DFT results

compound, space group, functional, remark, total spin moment per formula unit [μB]
Rb₂ZnSn, "Cmcm, orthorhombic", HSE06, -, 0.00
MgMnPt, "P4/nmm, tetragonal", r2SCAN, -, 0.00
InGa₇Bi₈, "F4̄3m, cubic", r²SCAN+rVV10, -, 0.00
CaMo2O4, Fd-3m, r²SCAN+U, -, 0.00
VNiPt₂, "P4/mmm, tetragonal", MS0, -, 1.88
BaLuCuFeO₅, "P4mm, tetragonal", LDA, not the ground state, 3.92
Ti3Zn2Ga, Cmmm, r2SCAN, -, 0.00
V₃S₅Se, "P3m1, trigonal", r²SCAN+rVV10, another spin order may be lower, 2.90